{"compound": "SrBi2Al2O7", "space_group": "R32", "method": "HSE06", "calculated direct band gap [eV]": 4.68, "calculated energy gap including spin-orbit interaction [eV]": 4.47, "calculated minimum direct band gap with spin-orbit coupling [eV]": 4.55}
{"compound": "Li2TlAsS4", "space_group": "I-42m", "system": "biaxially strained by +1.5% in the (100) plane, cell otherwise fixed", "method": "SCAN", "remark": "doubtful", "mh* (harmonic average over directions) [m_e]": 0.571}
{"compound": "C9H13NO3", "space_group": "P21", "method": "r2SCAN+rVV10", "hull distance [meV atom⁻¹]": 159, "crystal binding energy relative to isolated atoms [eV per atom]": 4.67, "ρ_calc [g/cm3]": 1.39}
{"compound": "VMo2O6", "space_group": "P42/mnm", "system": "(101) slab", "method": "r2SCAN", "work function [eV]": 5.45}
{"compound": "InGa5Te3Se3", "space_group": "Cm", "system": "sheet, 1 layer thick", "method": "LDA", "cleavage energy Ecl [J m-2]": 0.22}
{"compound": "C9H5BrO2", "space_group": "P21", "method": "r2SCAN+rVV10 shifted to the HSE06 gap", "na(589 nm)": 1.73, "n (E ∥ b, λ = 589 nm)": 2.02, "RI (λ = 589 nm, ⊥ ab plane)": 2.11}
{"compound": "NaHg2AlS4", "space_group": "I-42m", "method": "PBEsol", "V/N [Å³/atom]": 23.9}
{"compound": "MnCrNbO6", "space_group": "P42nm", "method": "r2SCAN+U and HSE06", "stiffness coefficient c11 [GPa]": 299, "stiffness coefficient c12 [GPa]": 210, "stiffness coefficient c13 [GPa]": 154, "stiffness coefficient c33 [GPa]": 469, "stiffness coefficient c44 [GPa]": 121, "stiffness coefficient c66 [GPa]": 232}
{"compound": "CsTlSc2Br8", "space_group": "R-3", "method": "r2SCAN+rVV10", "heat of formation [eV per atom]": -1.72}
{"compound": "RbKMg2BiSb", "space_group": "Imm2", "method": "r2SCAN", "remark": "doubtful", "mh* (harmonic average over directions) [m_e]": 0.501}
{"compound": "DyAgZrS4", "space_group": "Imma", "method": "r2SCAN shifted to the HSE06 gap", "remark": "4f levels left out", "calculated blueshift of the absorption onset from the bandgap [eV]": 0.26, "direct optical absorption onset E_onset at 10 μm⁻¹ [eV]": 2.95, "direct-transition absorption coefficient α(589 nm) [per μm]": 3.4, "ideal solar cell efficiency for a 0.5 μm thick absorber with direct absorption only [%]": 23.8}
{"compound": "V2Si2O7", "space_group": "P-1", "method": "HSE06", "calculated direct band gap [eV]": 3.25}
{"compound": "Sc4TeS2", "space_group": "Cmcm", "system": "(100) slab, Sc4TeS2-terminated, with Sc4TeS2 beneath", "method": "r2SCAN", "isotropic surface stress f (tensile positive) [N/m]": 0.7}
{"compound": "MnCoAs", "space_group": "Pnma", "method": "r2SCAN", "total magnetic moment per atom [Bohr magnetons per atom]": 1.03}
{"compound": "Ba2IrN2", "space_group": "I4/mmm", "method": "r2SCAN", "mean Bader basin volume V_Bader of Ba [Å³]": 26.0, "mean Bader basin volume V_Bader of Ir [Å³]": 26.2, "mean Bader basin volume V_Bader of N [Å³]": 17.3}
{"compound": "Ga4GeSb2Te", "space_group": "I-42m", "system": "electrons", "method": "HSE06 + spin-orbit coupling", "largest ratio of power factor to scattering time at 300 K [×10¹⁰ W/(m K² s)]": 8.0, "largest ratio of power factor to scattering time at 600 K [×10¹⁰ W/(m K² s)]": 32, "largest ratio of power factor to scattering time at 900 K [×10¹⁰ W/(m K² s)]": 67}
{"compound": "YGe3(001)/CaMg2Sb2(0001) junction", "method": "r2SCAN+rVV10", "shortest distance across the interface [Å]": 2.59, "interfacial dipole energy [eV]": 0.433}
{"compound": "Na2CaMgAs2", "space_group": "P-4m2", "method": "HISS", "remark": "without LO-TO splitting", "top zone-centre optical mode [1/cm]": 278}
{"compound": "W2CrS4Se2", "space_group": "P3m1", "system": "neutral antisite Se on the W sublattice (Se_W) (site 2 of 2), 36-atom host supercell", "method": "rVV10", "remark": "doubtful", "total spin moment ms of the cell [μ_B]": 0.000, "highest spin magnetic moment among all atomic sites [μ_B]": 0.647}
{"compound": "MgInAlO4", "space_group": "P4122", "system": "at 600 K", "method": "r2SCAN", "median mean free path of heat-carrying phonons [nm]": 45, "median vg of heat-carrying phonons [km s⁻¹]": 4.1, "median lifetime of heat-carrying phonons [ps]": 10}
{"compound": "Hf4C3O", "space_group": "Cmmm", "method": "r2SCAN+rVV10", "calculated electronic band gap [eV]": 0.00}
{"compound": "sillenite Bi12TiO20", "system": "gap: HSE06, wavelength: 633, thickness: 500", "method": "r2SCAN with spin-orbit coupling, by independent particles and with the shift to HSE06's gap, where absorption reaches 1 per μm", "remark": "by direct transitions alone, 0.28 eV above the indirect gap", "absorption onset (α = 1 μm⁻¹) with SOC [eV]": 3.52}
{"compound": "Ta2Nb5", "space_group": "I4/mmm", "method": "PET-OMAD-S (machine-learned potential)", "B0 [GPa]": 155}
{"compound": "ZnO(10-10)/InGaN2(010) [wurtzite (10-10)] junction", "method": "r2SCAN+rVV10 with HSE06 band edges", "band offset VBM(ZnO) − VBM(InGaN2) [eV]": -0.919, "band offset CBM(ZnO) − CBM(InGaN2) [eV]": 0.00810}
{"compound": "tetragonal Ru2Ge3", "system": "interstitial B (B_i)", "method": "r2SCAN", "remark": "may include the filling of a band", "Eb of one added B atom [eV]": -2.80}
{"compound": "ordered Sr0.75Ca0.25CuO2", "space_group": "Pmmm", "system": "(001) slab, SrO-terminated, with CuO, SrO, CuO and CaO beneath, from the bulk band edges", "method": "HSE06", "surface ionisation energy [eV]": 3.72}
{"compound": "RbGdTe2O8", "space_group": "C2/c", "method": "r2SCAN shifted to the HSE06 gap", "n (E ∥ b, λ = 589 nm)": 1.94, "refractive index at 589 nm at 17° to the c axis": 1.95, "n (λ = 589 nm, E at 56° to a)": 1.98}
{"compound": "Au4In3Sn3", "space_group": "P3m1", "system": "Ag substituting for Au (site 1 of 4), 1 in 12", "method": "r2SCAN", "substitutional energy [eV]": 0.64}
{"compound": "Y6Mg5Sn", "space_group": "Cmmm", "method": "r2SCAN", "ρλ along the worst axis [×10⁻¹⁶ Ω m²]": 26.8}
{"compound": "Hf2AuC", "space_group": "P63/mmc", "system": "(10-12) surface", "method": "r2SCAN", "work function [eV]": 3.71}
{"compound": "HfZr2Pt", "space_group": "Imm2", "method": "r2SCAN", "bare Drude plasma energy [eV]": 4.04, "smallest principal value of unscreened ħω_p [eV]": 2.89, "ħω of the lowest plasmon [eV]": 13.41, "−ε′/ε″ (633 nm)": 0.28, "solar absorptance of an opaque sample [%]": 36, "visible light transmittance of a 10 nm film [%]": 23}
{"compound": "ScPtAg", "space_group": "Cmcm", "method": "r2SCAN", "scandium electric field gradient (Vzz) [×10²¹ V/m²]": 1.84, "ηQ(Sc)": 1, "magnitude of CQ(Sc) [MHz]": 9.81, "highest ν_NQR(Sc) [MHz]": 1.88, "silver electric field gradient (Vzz) [×10²¹ V/m²]": -2.08, "ηQ(Ag)": 0.38}